DFT results

[r2SCAN] Ni23B6 (Fm-3m, no. 225): total spin moment = 0.00 μB per formula unit
[r2SCAN] KPd3P4 (P6/mmm, no. 191): net moment = 0.00 μB per formula unit
[HSE12] YRhNi2 (C2/m) (remark: doubtful: it relaxed to a cell whose proportions differ from the given one's by over 8%; another spin order may be lower): total spin moment = 1.39 μB per formula unit
[r2SCAN] MnCuGe (P4/nmm, no. 129): magnetic moment = 0.00 μB/formula unit
[r2SCAN] LiAlSeBr2 (C2221, no. 20): net magnetic moment = 0.00 μB/formula unit
[CAM-B3LYP] MoCdInF6 (P312, no. 149) (remark: another spin order may be lower): total spin moment = 3.00 μB/formula unit
[r2SCAN] Na2Fe2C2O7 (P-31c, no. 163) (remark: another spin order may be lower): total spin moment = 8.00 μB per formula unit
[r2SCAN] TiAuAl (P63/mmc, no. 194): magnetic moment = 0.00 μB per formula unit
[r2SCAN] Heusler Co2TiSn (Fm-3m): net magnetic moment = 2.0 μB per formula unit
[LDA] AcTe (Pm-3m, no. 221): magnetic moment = 0.00 μB per formula unit
[r2SCAN] Th2Cu2In (Cmmm): total spin moment = 0.00 μB per formula unit
[HISS] PuSi2 (I41/amd) (remark: not the ground state): total spin moment per formula unit = 4.72 μB